A neutral Ni interstitial in NiBi2O6 (No. 58) (cell size N_atoms = 36) was studied in r2SCAN meta-GGA (remark: doubtful), where its largest shift of a host atom equals 0.436 Å.

Within r2SCAN meta-GGA, the neutral N interstitial in MnRhAsO (No. 129) (cell size N_atoms = 32) is found to have a largest shift of a host atom of 0.808 Å.

Within DFT (PBEsol), a neutral vacant Mo site in Ti3MoCo2Cu2 (No. 99) (cell size N_atoms = 32) is found to have a largest shift of a host atom of 0.119 Å.

The neutral O interstitial in Ta2V3W (No. 166) (cell size N_atoms = 24) was studied in r2SCAN meta-GGA, where its largest shift of a host atom equals 0.212 Å.

The neutral B interstitial in HfRhAs (No. 62) (cell size N_atoms = 24) was studied in r2SCAN meta-GGA, where its largest shift of a host atom equals 0.246 Å.

Within r2SCAN meta-GGA, a neutral C interstitial in Ta4Nb4CN3 (P3m1) (48-atom cell) is found to have a largest shift of a host atom of 2.434 Å.

Within r2SCAN meta-GGA, a neutral Ru interstitial in TaRu3B (No. 221) (cell size N_atoms = 40) is found to have a largest shift of a host atom of 0.848 Å.